DFT results

r2SCAN+rVV10 predicts that LiPtH2F8 (space group P-1) has an electron effective mass along an axis tilted 16 degrees from [110] of 9.9 mₑ and an electron effective mass along an axis tilted 20 degrees from [1−10] of 30 mₑ.
r2SCAN+U gives FeCr2V3(PO4)6 (space group P1) an effective mass mn* for electrons 8° away from the c axis of 6.1 mₑ, an electron effective mass along an axis tilted 6 degrees from [11−1] of 22 mₑ and an electron effective mass along an axis tilted 4 degrees from [1−10] of 32 mₑ.
r2SCAN+rVV10 gives BaSn3S4 (space group Cmcm) an electron effective mass along b of 0.20 mₑ, an electron effective mass along a of 0.24 mₑ and an electron effective mass me* along the c direction of 1.0 mₑ.
DFT-r2SCAN predicts that CuAl(SO4)2 (space group C2/m) has an electron effective mass along an axis tilted 4 degrees from [101] of 0.54 mₑ, an electron effective mass along b of 0.71 mₑ and an electron effective mass along an axis tilted 8 degrees from [10−1] of 0.76 mₑ.
r2SCAN+rVV10 predicts that C12H18Cu4I4N4 (space group P-1) has an effective mass of electrons at an angle of 3° to the crystallographic a axis of 0.44 mₑ, an electron effective mass along a direction 19° from the reciprocal axis c* of 1.7 mₑ and a conduction-band effective mass at 19° to the b direction of 4.5 mₑ.
r2SCAN+rVV10 predicts that KNaZnTe2 (space group C2/c) has an effective mass mn* for electrons 11° away from the c axis of 0.26 mₑ, an electron effective mass at 11° from the normal to the bc plane of 0.28 mₑ and an electron effective mass along b of 0.29 mₑ.
r2SCAN+rVV10 gives Rb2PuHCl6 (space group P-1) an electron effective mass along an axis tilted 26 degrees from [1−10] of 37 mₑ.
DFT-r2SCAN gives TaN (space group I41md) an in-plane (ab) electron effective mass of 0.50 mₑ and an electron effective mass me* along the c direction of 0.47 mₑ.